Compound & Space group & Method & Result \\
\hline
C$_{2}$H$_{7}$B$_{7}$ClIP$_{2}$ & P2$_{1}$/c, #14 & r²SCAN+rVV10 & E_above_hull 207 meV/atom; E$_{coh}$ 4.43 eV per atom; density ρ 2.11 g/cc; formation enthalpy with spin-orbit coupling -0.143 eV per atom \\
InIrSe3 & R-3 & r²SCAN+rVV10 & E_above_hull 63 meV/atom; E$_{coh}$ 4.13 eV per atom; density ρ 7.40 g/cc; formation enthalpy with spin-orbit coupling -0.459 eV per atom \\
Rb2NiAuBr6 & I4/mmm & r²SCAN+U+rVV10 & E_above_hull 74 meV/atom; density ρ 5.10 g/cc; formation enthalpy with spin-orbit coupling -1.009 eV per atom \\
Al$_{4}$CaS$_{7}$ & Pmn2$_{1}$, #31 & r2SCAN meta-GGA & E_above_hull 53 meV/atom; E$_{coh}$ 4.52 eV per atom; density ρ 2.15 g/cc \\
RbCuAlP$_{2}$O$_{8}$ & P2$_{1}$/c, #14 & r²SCAN+U & E_above_hull 0.0 meV/atom; density ρ 3.69 g/cc \\
NpPaNaSe$_{4}$ & Imma, #74 & r²SCAN+rVV10 & E_above_hull 79 meV/atom; E$_{coh}$ 5.02 eV per atom; density ρ 6.02 g/cc; formation enthalpy with spin-orbit coupling -1.606 eV per atom \\
Cu$_{2}$BaO$_{4}$ & I4$_{1}$/a, #88 & r2SCAN meta-GGA & E_above_hull 42 meV/atom; E$_{coh}$ 4.43 eV per atom; density ρ 5.87 g/cc \\
Bi$_{2}$YbO$_{4}$Cl & P4/mmm, #123 & r2SCAN meta-GGA & E_above_hull 0.0 meV/atom; E$_{coh}$ 4.51 eV per atom; density ρ 8.71 g/cc; formation enthalpy with spin-orbit coupling -2.005 eV per atom \\
ScH$_{2}$Cl & R$\bar{3}$m, #166 & r²SCAN+rVV10 & E_above_hull 0.0 meV/atom; E$_{coh}$ 3.83 eV per atom; density ρ 2.87 g/cc \\
MnCaSe$_{2}$ & P$\bar{3}$m1, #164 & r2SCAN meta-GGA & E_above_hull 86 meV/atom; E$_{coh}$ 4.14 eV per atom; density ρ 4.54 g/cc \\
ordered Hg$_{0.5}$Zn$_{0.5}$Te & Pmn2$_{1}$, #31 & r²SCAN+rVV10 & E_above_hull 18 meV/atom; E$_{coh}$ 2.19 eV per atom; density ρ 6.93 g/cc; formation enthalpy with spin-orbit coupling -0.334 eV per atom \\
Mn$_{3}$FeSn$_{2}$P$_{6}$O$_{24}$ & P1, #1 & r²SCAN+U & E_above_hull 97 meV/atom; density ρ 3.83 g/cc; formation enthalpy with spin-orbit coupling -2.223 eV per atom \\